{"formula": "monoclinic Na₂ThBrCl₅", "sg": "Cm", "xc": "r2SCAN+D3(BJ)", "formation energy [eV/atom]": -2.3}